Computed values

Within r2SCAN+U, triclinic Li<sub>10</sub>Ni<sub>27</sub>Sn<sub>3</sub>O<sub>40</sub> (P1, No. 1) (remark: the magnetic order is undecided) is found to have a volume magnetization μ<sub>0M</sub> of 0.06 T and a magnetic energy difference ΔE = E<sub>other</sub> − E<sub>FM</sub> (lowest-energy other order) of -32 meV per magnetic atom.
K2HgBi (I4/mmm) was studied in r²SCAN, where its volume magnetization μ<sub>0M</sub> equals 0.00 T and its Fermi-level spin polarization magnitude equals 0.0 %.